First-principles data

PBEsol predicts that monoclinic AlNbO4 [C2/m] has a cell volume V of 282.6 Å³ and a number of atoms in the cell of 24.

PBE predicts that InAlPSb [P3m1] has a cell volume V of 111.8 Å³ and a number of formula units Z of 1.

rVV10 predicts that Ta6IrPd [I4/mmm] has a cell volume V (Z = 2) of 284.9 Å³ and a volume per atom of 17.80 Å³.

PBEsol gives Sc2InGaY2N6 [C2] a cell volume V of 590.3 Å³ and a number of atoms in the cell of 48.

PBE predicts that antiperovskite MgCo3C [Pm-3m] has a cell volume V (5 atoms) of 53.42 Å³.

r2SCAN+rVV10+SOC gives FrCsAgTlCl6 [F-43m] a cell volume V of 1168 Å³, a number of formula units Z of 4 and a volume per atom of 29.21 Å³.

r2SCAN gives Hg2Zn2SeTe3 [P-4m2] a cell volume V of 242.3 Å³ and a number of formula units Z of 1.

r2SCAN+rVV10 predicts that ordered SrBr1.6Cl0.4 [P4/n] has a cell volume V of 908.4 Å³ and a number of atoms in the cell of 30.

r2SCAN predicts that MoSe2 [Pa-3] has a cell volume V (Z = 4) of 250.0 Å³.

PET-OMat-S (machine-learned potential) predicts that rock-salt SnTe [Fm-3m] has a cell volume V (8 atoms) of 262.7 Å³.

r2SCAN predicts that Sr3Si4Se [Pnma] has a cell volume V (Z = 4) of 880.0 Å³.

HSE06 predicts that Sr2CaSnTe4 [P2/m] has a cell volume V of 281.2 Å³ and a number of atoms in the cell of 8.